DFT results

According to r2SCANh, a neutral vacant Br site (VBr) (site 1 of 3) in K2CuBr3 (Pnma, orthorhombic) (cell size N_atoms = 48) has a theoretical maximum bandgap in the neighbourhood of the Fermi energy of 1.414 eV, a theoretical E_LUMO − E_HOMO of 1.266 eV, a net magnetic moment of the simulation cell (spin only) of 1 Bohr magnetons and a largest on-site spin moment of 0.169 Bohr magnetons.
At the r2SCAN level, HfZr2TiO8 (Imm2) shows a volume of 12.2 Å^3/atom.
At the GW (G0W0 from PBE) level, CsHO (Cmc21, orthorhombic) (+3% biaxial strain in (001), no Poisson relaxation) shows a theoretical bandgap energy of 5.72 eV.
According to r2SCAN, Na2PtH4 (I4/mmm, tetragonal) has a bandgap pressure coefficient αP of 0.7 meV/GPa, a theoretical volumetric deformation potential of the energy gap of -0.02 eV, a theoretical volume deformation potential of the minimum direct band gap of -0.22 eV and a bulk modulus of 25.5 GPa.
At the HSE06 level, a ZnSnP2(101) (I-42d)/CdSnP2(101) (I-42d) stack, fit 3 (remark: not checked against measurements) shows a valence band discontinuity ΔEv (positive if higher in the film) of 0.06 eV and a conduction band discontinuity ΔEc (positive if higher in the film) of 0.58 eV.
According to r2SCAN, CaSiGeO5 (C2/c, monoclinic) has an εs of 10.6.
At the r2SCAN level, NdIr4B4 (P42/n, tetragonal) shows an unscreened Drude plasma frequency ħω_p of 2.45 eV, a smallest principal Drude plasma energy ħω_p of 1.68 eV, an energy of the lowest plasmon mode of 19.80 eV, an absorptance averaged over the solar spectrum in the opaque limit of 50 %, a daylight transmission at 10 nm thickness of 23 % and a hyperbolic bandwidth of 0.00 eV.
According to r2SCAN, a (100) slab of CuAl (C2/m, monoclinic) (Cu termination above Al) has an azimuthally averaged tensile surface stress of 4.0 N/m.
At the r2SCAN shifted to the HSE06 gap level, CaBiO2I (Cmcm, orthorhombic) shows an optical absorption edge at 1 μm⁻¹ (direct transitions only) of 4.41 eV, a theoretical absorption edge offset above Eg of 0.63 eV, an optical absorption edge at 10 μm⁻¹ (direct transitions only) of 4.78 eV, an optical absorption coefficient for vertical transitions at a wavelength of 589 nm of 0.00 per μm and an ideal solar cell efficiency for a 0.5 μm thick absorber with direct absorption only of 0.0 %.
According to PBEsol, germanium disulphide (GeS2) (Fdd2, orthorhombic) (under uniaxial strain of -1.6% in the [010] direction) has a softest optical mode frequency at q = 0 (negative if unstable) of 28.33 1/cm.
According to PBEsol, In2Al4P3As3 (P3m1, trigonal) (biaxial ε∥ = +2%, (0001) plane) has a softest optical mode frequency at q = 0 (negative if unstable) of 36.04 1/cm.
According to r2SCAN with HSE06 band edges, a vacant Pt site (VPt) in BaSm2PtO5 (P4/mbm, tetragonal) (in the growth environment that most promotes this defect) (remark: further charges may be stable) has a formation energy at the VBM for charge state +2 of 2.51 eV, a formation energy at the VBM for charge state 0 of 2.96 eV and a formation energy at the VBM for charge state -2 of 3.90 eV.
According to r2SCAN+rVV10 shifted to the HSE06 gap, Rb3Tl2Br9 (P-3m1, trigonal) has a n(E ⊥ c) at 589 nm of 2.15 and a refractive index along the c axis at 589 nm of 2.10.
According to r2SCAN, MgInAl (C2/m, monoclinic) has an unscreened Drude plasma frequency ħω_p of 8.53 eV, a smallest principal Drude plasma energy ħω_p of 6.91 eV, an energy of the lowest plasmon mode of 12.35 eV, a quasi-static Q_LSPR (−ε1/ε2) at 633 nm of 2.1, an absorptance averaged over the solar spectrum in the opaque limit of 12 % and a daylight transmission at 10 nm thickness of 14 %.
According to r2SCAN, Ba6SSe3Te2 (C2/m, monoclinic) has an εs of 13.3.
According to HSE06, SrNi2Fe2O7 (I4/mmm, tetragonal) has a largest sphere-integrated Fe moment magnitude of 3.62 Bohr magnetons, a largest sphere-integrated Ni moment magnitude of 1.47 Bohr magnetons and a largest sphere-integrated O moment magnitude of 0.10 Bohr magnetons.
According to r2SCAN, Zr2(PO4)3 (Pbcn) has a mean atoms-in-molecules (AIM) charge on Zr of 2.83 e, a mean atoms-in-molecules (AIM) charge on P of 3.92 e and a mean atoms-in-molecules (AIM) charge on O of -1.45 e.
At the r2SCAN+rVV10 level, C3H5N3S (P21/c, monoclinic) shows a 44 component of the elastic stiffness tensor in Voigt notation of 4.2 GPa, a 55 component of the elastic stiffness tensor in Voigt notation of 11.3 GPa, a 66 component of the elastic stiffness tensor in Voigt notation of 7.6 GPa, a 15 component of the elastic stiffness tensor in Voigt notation of -4.0 GPa, a 25 component of the elastic stiffness tensor in Voigt notation of 4.8 GPa and a 35 component of the elastic stiffness tensor in Voigt notation of -4.8 GPa.
At the r2SCAN level, CaYMn4Ge4 (P4/mmm) shows a 11 component of the elastic stiffness tensor in Voigt notation of 147 GPa, a 12 component of the elastic stiffness tensor in Voigt notation of 30.6 GPa, a 13 component of the elastic stiffness tensor in Voigt notation of 42.5 GPa, a 33 component of the elastic stiffness tensor in Voigt notation of 146 GPa, a 44 component of the elastic stiffness tensor in Voigt notation of 48.9 GPa and a 66 component of the elastic stiffness tensor in Voigt notation of 44.4 GPa.
At the HSE06 level, Mg2CdAs2 (Ibca, orthorhombic) shows a theoretical min. direct gap of 1.42 eV.
At the r2SCAN+rVV10 shifted to the HSE06 gap level, Rb3LiPa2Te6 (C2/m, monoclinic) shows a theoretical absorption edge offset above Eg of 0.01 eV, an optical absorption edge at 10 μm⁻¹ (direct transitions only) of 3.69 eV, an optical absorption coefficient for vertical transitions at a wavelength of 589 nm of 0.00 per μm and an ideal solar cell efficiency for a 0.5 μm thick absorber with direct absorption only of 6.7 %.
At the r2SCAN level, MgHfFe4 (F-43m) shows a magnetization of 1.11 T and a spin polarization of the density of states at the Fermi level of -68 %.
According to r2SCAN, Rh3Pt3B2 (Cmcm, orthorhombic) has a worst-axis resistivity scaling figure of merit ρ0 × λ of 21.9 ×10⁻¹⁶ Ω m².
At the r2SCAN level, CaMgPd2Ga2 (P-3m1, trigonal) shows a mean Bader basin volume V_Bader of Ca of 14.7 Å3, a mean Bader basin volume V_Bader of Mg of 5.8 Å3, a mean Bader basin volume V_Bader of Pd of 26.2 Å3 and a mean Bader basin volume V_Bader of Ga of 20.7 Å3.